DFT results

Calculations on electrons in Y3InC (Pm-3m) with HSE06 + spin-orbit coupling yield a thermopower S with 1e+18 carriers/cm³ at 900 K of -21 uV/K, a thermopower S with 1e+19 carriers/cm³ at 900 K of -23 uV/K, a thermopower S with 1e+20 carriers/cm³ at 900 K of -44 uV/K and a thermopower S with 1e+21 carriers/cm³ at 900 K of -78 uV/K.
With r²SCAN, we obtain for SnAs3 (Pmm2) an E_form of 0.0 eV/atom.